Calculated properties

Task: estimate the Boltzmann equation in PET-OMat, on a structure that the potential relaxed and DFT didn't result for Li3Ni4SbO8 [C2/m] (temperature: 300).
Answer: mean relative phonon linewidth at 300 K (BTE, machine-learning potential) 7.68 %, 4-phonon scattering normalised by total scattering for heat-transporting modes at 300 K (phonon Boltzmann equation, MLFF) 17.0 % and κ-weighted median phonon MFP (MLIP, BTE, 300 K) 15.9 nm